| Compound | Symmetry | Theory | Remark | Result |
|---|---|---|---|---|
| Ti4NiBi2 | I4/mcm | r2SCAN+rVV10 | - | unit cell volume 536.2 Å³; number of formula units Z 4 |
| NiPt2B | C2/m | r2SCAN | - | unit cell volume 195.5 Å³; number of formula units Z 4 |
| Tl2MnV2Te6 | C2/m | r2SCAN+rVV10 | - | unit cell volume 651.0 Å³; number of atoms in the cell 22 |
| La2Cu2Pb | Cmmm | r2SCAN | - | unit cell volume (10 atoms) 248.9 Å³ |
| SrLaBi | I4/mmm | PET-MAD-S 1.6 (machine-learned potential) | - | unit cell volume (12 atoms) 435.6 Å³ |
| ZrNb2W | P4/mmm | vdW-DF-cx | - | unit cell volume 72.59 Å³; number of atoms in the cell 4; volume per atom 18.15 Å³ |
| Na6VWO8 | P2 | PET-OMat-S (machine-learned potential) | - | unit cell volume 195.6 Å³; number of atoms in the cell 16 |
| WPtS2Se2 | C2/m | rVV10 | - | unit cell volume (Z = 2) 256.0 Å³ |
| Cd6SSe4Te | P3m1 | PBEsol | - | unit cell volume (Z = 1) 341.9 Å³; volume per atom 28.49 Å³ |
| GeS4 | P21 | r2SCAN+rVV10 | - | unit cell volume (Z = 8) 982.8 Å³ |
| Rb2NbF4 | I4/mmm | HSE06 | doubtful: it relaxed to a cell whose proportions differ from the given one's by over 8% | unit cell volume (14 atoms) 275.3 Å³ |
| ordered Sn2.5Si1.5Pb | Imm2 | PBEsol | - | unit cell volume 615.8 Å³; number of atoms in the cell 20; volume per atom 30.79 Å³ |
| ThAl4C4 | I4/m | r2SCAN | - | unit cell volume (Z = 2) 225.3 Å³; volume per atom 12.52 Å³ |
| CaMgS2 | Cmcm | PET-OMAD-S+D3(BJ) (machine-learned potential) | - | unit cell volume (Z = 4) 334.4 Å³ |
| CsDySiS4 | P212121 | r2SCAN+rVV10 | - | unit cell volume (Z = 4) 736.4 Å³ |
| Mo2Re2S7Se | P3m1 | r2SCAN+D3(BJ) | - | unit cell volume 216.2 Å³; number of formula units Z 1; volume per atom 18.02 Å³ |
| VSbO2F6 | P-1 | r2SCAN+rVV10 | - | unit cell volume (Z = 2) 256.6 Å³ |
| Ag2CuSbS4 | I-42m | r2SCAN | - | unit cell volume (Z = 2) 357.5 Å³; volume per atom 22.35 Å³ |
| Ga8P7N | Fm-3m | PBE | - | unit cell volume (64 atoms) 1041 Å³ |
| O3-NaScO2 | - | PBEsol | - | unit cell volume (hexagonal axes, 12 atoms) 139.5 Å³ |
| Mg2HgCdS4 | I-42m | HSE06 | - | unit cell volume 386.1 Å³; number of formula units Z 2 |
| CdSe | Cmcm | r2SCAN+rVV10 | - | unit cell volume 198.0 Å³; number of formula units Z 4 |
| PdTe2 | P-3m1 | rev-vdW-DF2 | - | unit cell volume 74.09 Å³; number of formula units Z 1; volume per atom 24.70 Å³ |
| ordered Cd0.25Zn0.75Se0.5S0.25Te0.25 | Cm | HSE06 | - | unit cell volume 401.5 Å³; number of atoms in the cell 16 |